Computed values

Compound & Space group & Theory & Cell volume V (50 atoms) [Å³] \\
\hline
Pb2Ge10Te11I2 & Cm & r²SCAN+rVV10 & 1464 \\